Simulation summary

r2SCAN meta-GGA run on As₂BeO₆ in I4̄2m finished: cell volume (36 atoms) = 614.5 Å³
vdW-DF-cx run on OsAl2 in I4/mmm finished: unit cell volume = 83.22 Å³, number of formula units Z = 2
r²SCAN+rVV10 run on magnesium cadmium telluride Mg₃CdTe₄ in P4̄3m finished: cell volume V = 269.4 Å³, number of formula units Z = 1, volume per atom = 33.67 Å³
r2SCAN meta-GGA run on sodium dineptunate in P2₁/c finished: unit-cell volume (Z = 2) = 316.6 Å³
r²SCAN+rVV10 run on cesium silver bromide Cs₂AgBr₄ in I4/mmm finished: unit cell volume (14 atoms) = 506.4 Å³
r2SCAN meta-GGA run on W-Cu compound WCu₅ in Cmmm finished: unit cell volume = 147.7 Å³, number of formula units Z = 2
HSE06 hybrid DFT run on Tl2Ta4O11 in R-3c finished: unit cell volume (hexagonal axes, 102 atoms) = 1289 Å³
r2SCAN meta-GGA run on VRh3Pt12 in P4/mmm finished: unit-cell volume (16 atoms) = 238.2 Å³
MACE-MPA-0 (machine-learned potential) run on Hf-Mn-Rh compound Hf₅MnRh₄ in P4/mmm finished: cell volume (Z = 1) = 171.2 Å³
rev-vdW-DF2 run on Pt-Zn-Pb compound Pt₂ZnPb₂ in P3̄m1 finished: unit-cell volume (5 atoms) = 110.3 Å³
DFT (PBEsol) run on yttrium aluminum silicide Y₂AlSi₃ in Imm2 finished: volume of the conventional unit cell = 231.2 Å³, number of formula units Z = 2
r2SCAN meta-GGA run on strontium iron ruthenium oxide Sr₃FeRuO₈ in R3m (remark: doubtful) finished: unit cell volume (hexagonal axes, Z = 3) = 554.6 Å³
DFT (PBEsol) run on Al₃CuGaInO₈ in R3m finished: unit cell volume (hexagonal axes) = 426.7 Å³, number of atoms in the cell = 42
r2SCAN meta-GGA run on tungsten molybdenum nitride WMo₃N₆ in C2/m finished: cell volume V = 215.8 Å³, number of formula units Z = 2
r²SCAN+rVV10 run on cesium sodium tin iodide CsNaSn₂I₆ in R3 finished: unit cell volume (hexagonal axes) = 1318 Å³, number of formula units Z = 3
PET-OMat-S (machine-learned potential) run on lithium strontium nitride LiSrN in P4₂/mmc finished: unit cell volume (6 atoms) = 110.2 Å³
r²SCAN+SOC run on AsFLaRh in P4/nmm finished: cell volume V = 142.2 Å³, number of atoms in the cell = 8
vdW-DF run on STe₅Ti₃ in P3m1 finished: unit cell volume = 266.4 Å³, number of formula units Z = 1
PET-OMat-S (machine-learned potential) run on Cr-Cu-Rh-Pd compound CrCu₄Rh₂Pd in P4̄m2 finished: volume of the conventional unit cell = 103.8 Å³, number of formula units Z = 1
r2SCAN meta-GGA run on Nb-Mo-Zn compound Nb₆MoZn in I4/mmm finished: unit cell volume = 276.7 Å³, number of formula units Z = 2
SCAN+rVV10 run on bismuth thioiodide in P2₁/m finished: unit cell volume (6 atoms) = 209.2 Å³
DFT (PBE) run on palladium dichloride in Pnnm finished: conventional cell volume = 193.7 Å³, number of atoms in the cell = 6
LAK run on Al-Pb compound AlPb in P4/mmm finished: cell volume V (2 atoms) = 52.58 Å³
r2SCAN meta-GGA run on OS₄SnSr₃ in Pnma finished: volume of the conventional unit cell (36 atoms) = 968.8 Å³